Calculated properties

Within r2SCAN meta-GGA, TaZn (P6<sub>3</sub>/mmc) is found to have a unit-cell volume (Z = 2) of 65.80 Å³.
Within PET-OMat-S (machine-learned potential), Hf<sub>2</sub>VMoN<sub>4</sub> (P4mm) (remark: not the ground state) is found to have a unit-cell volume (Z = 1) of 86.23 Å³.
Within PET-OMat-S (machine-learned potential), HfTi2VO8 (P2/m) is found to have a unit-cell volume of 133.2 Å³ and a number of formula units Z of 1.
BaSnO<sub>3</sub> (C2/m) was studied in DFT (PBEsol), where its unit-cell volume (20 atoms) equals 329.7 Å³.